Task: estimate the PBEsol result for Ti2RuRh (space group Fm-3m).
Answer: softest optical mode frequency at q = 0 (negative if unstable) 178.2 1/cm, mean linear expansion coefficient α at 300 K 8.258 ppm/°C, macroscopic Grüneisen parameter at 300 K 1.972, molar heat capacity at constant pressure and 300 K 96.68 J/(mol K) and S(298.15 K) 123.56 J/(mol K)

Q: What does PBEsol+DMFT give for Br6 Mg1 V1 (space group R$\bar{3}$) (+3% biaxial strain in the (0001) plane)?
A: The Sommerfeld coefficient is 79.744 mJ/(mol K²).

Task: estimate the PBEsol+DMFT result for C15 HfV2 (space group Fd-3m).
Answer: Sommerfeld coefficient 21.918 mJ/(mol K²)
Measurements on it find a Sommerfeld coefficient of 65.1 mJ/(mol K²) (Laves phase).

Q: What does PBEsol+DMFT give for In1 Rh2 Ta2 (space group I4/mmm)?
A: The Sommerfeld coefficient is 9.845 mJ/(mol K²).